First-principles data

- Li4PbPtO6 (C2): DFT-HSE06 calculated least direct gap 3.48 eV, calculated band gap with spin-orbit coupling 3.03 eV, calculated least direct gap with spin-orbit coupling 3.34 eV
- orthorhombic CsCoCl₃·2H₂O (Pcca): r2SCAN+U calculated least direct gap 3.59 eV
- trigonal RbMnPuO₆ (P312): DFT-HSE06 calculated least direct gap 2.63 eV
- orthorhombic LiCaCl₃ (Cmc2₁): HSE06+D3 calculated least direct gap 6.88 eV, density 2.13 g/cm³, energy above competing phases 53 meV/atom
- Li2BaNpF8 (C2): r2SCAN+U calculated least direct gap 2.52 eV, calculated band gap with spin-orbit coupling 2.32 eV
- triclinic AlHfO₂(BO₃) (P-1): DFT-r2SCAN calculated least direct gap 5.64 eV
- rhombohedral CaBi₂SnO₆ (R3): DFT-HSE06 calculated least direct gap 4.32 eV, calculated band gap with spin-orbit coupling 3.70 eV, calculated least direct gap with spin-orbit coupling 3.76 eV
- triclinic Mg(VO)₄(PO₄)₄ (P1): DFT-HSE06 calculated least direct gap 2.02 eV
- monoclinic CuCd₃Cl₈ (C2/m): DFT-HSE06 calculated least direct gap 2.45 eV
- CsAsP2O7 (C2): DFT-HSE06 calculated least direct gap 6.39 eV, calculated band gap with spin-orbit coupling 6.29 eV
- K2AgTaS4 (Fddd): DFT-HSE06 calculated least direct gap 3.41 eV, calculated band gap with spin-orbit coupling 3.40 eV, calculated least direct gap with spin-orbit coupling 3.40 eV
- FrVTe2 (C2/c): r2SCAN+rVV10 calculated least direct gap 0.18 eV, calculated band gap with spin-orbit coupling 0.06 eV